compound & symmetry & method & interband ε2 (3 eV) & interband ε2 (5 eV) \\
\hline
YMg4Ag & P-62m & r2SCAN & 9.8 & 2.9 \\